Compound  Space group  System  Theory  Remark  Formation energy [eV]
In3GaN2As2  Cm  neutral In vacancy (next to 1 N), 48-atom cell, from the pure elements  PET-OMat-S (machine-learned potential)  -  2.11
zirconium vanadium selenide (ZrVSe4)  #4  Zr_V⁰ center, 24-atom supercell, referenced to the pure elements  HSE06  doubtful: it includes the strain energy of another functional's geometry  -1.57
intermetallic Ag9Cu  #47  B_i⁰ center, 40-site supercell, μ_Cu at the Cu-rich limit  LDA  doubtful: it includes the strain energy of another functional's geometry  1.26
intermetallic Mo4Co3  #65  Mo_Co⁰ center, 28-site supercell, μ_Co at the Co-rich limit  r2SCAN  -  0.28
intermetallic Rh2Pd  #164  B_i⁰ center, 27-site supercell, μ_Pd at the Pd-rich limit  MACE-MPA-0 (machine-learned potential)  -  -0.47
CdZnIn4O8  C2/m  neutral O interstitial, 28-atom cell, from the pure elements  PBEsol  -  1.39
intermetallic WPt9Al2  #123  V_Al⁰ center, Al-rich conditions  r2SCAN  -  2.83
intermetallic PtAu4Ag  #36  V_Ag⁰ center, 36-atom supercell, referenced to the pure elements  PBEsol  -  0.99